Q: What does LDA give for Zr₄CN₂ (space group #139)?
A: The cell volume is 189.9 Å³ and the number of atoms in the cell is 14.